DFT results

compound	space group	functional	DOS at the Fermi level [per eV per atom]
ZrCuSiAs	P4/nmm	DFT-r2SCAN	0.15
copper germanide	Pm-3m	DFT-r2SCAN	0.30
Y-Zn-Al compound Y₂Zn₂Al	Immm	DFT-r2SCAN	0.77
hafnium rhodium silicide (HfRhSi)	Pnma	DFT-r2SCAN	0.64
Ca-Mg-Al compound CaMg₃Al₂	C2/m	DFT-r2SCAN	0.39
calcium nickel germanide (Ca₂Ni₃Ge)	R-3m	DFT-r2SCAN	0.56
Hf-Ir-Zn compound Hf₃Ir₂Zn	Cmmm	DFT-r2SCAN	0.62
Ba-Zn compound Ba₃Zn₈	Immm	DFT-r2SCAN	0.69